Simulation summary

Q: What does DFT (r2SCAN) give for rhombohedral titanium gold nitride (Ti2AuN) in No. 166?
A: The volume is 13.4 A^3/atom.